Calculated properties

TaNb3AsBi3 [Pmm2]
functional: HISS
cell volume (Z = 1): 168.0 Å³